At the r²SCAN level, TcSi in P213 shows a volume of the unit cell (Z = 4) of 106.8 Å³.